[PBEsol+DMFT] Pd4Au3Al in I4/mmm, on the lattice of Pd4Zn3Al: largest persistent d-electron local moment in the paramagnet = 0.015 Bohr magnetons, largest instantaneous d-shell magnetic moment = 0.651 Bohr magnetons, m*/m_band = 1.015
[r2SCAN+rVV10] P6/mmm SrPd₅(101̄0) on Im3̄m W(110): ideal work of separation = 4.54 J m⁻², shortest distance across the interface = 2.55 Å, CPD = 0.388 eV
[r2SCAN] NbFeAs in Pnma: electric field gradient V_zz at As = 4.69 ×10²¹ V/m², (V_xx − V_yy)/V_zz at the As site = 0.27, size of the As NMR quadrupolar coupling C_Q = 35.2 MHz, highest As NQR frequency = 17.8 MHz
[r2SCAN] CsMn₂P₂ in I4/mmm: 450 nm reflectance = 26 %, 550 nm reflectance = 26 %, 633 nm reflectance = 36 %, 650 nm reflectance = 36 %